crystal & symmetry & method & Cu orbital magnetic moment (spin quantization axis along a) [μB] & Br orbital magnetic moment (spin quantization axis along a) [μB] & Cl orbital magnetic moment (spin quantization axis along a) [μB] & Cu orbital moment for magnetization along the c axis [μB] & Br orbital moment for magnetization along the c axis [μB] & Cl orbital moment for magnetization along the c axis [μB] \\
\hline
orthorhombic Rb$_2$CuBr$_2$Cl$_2$ & Cmce, orthorhombic & r²SCAN + spin-orbit coupling & 0.029 & 0.001 & 0.000 & 0.037 & 0.012 & -0.002 \\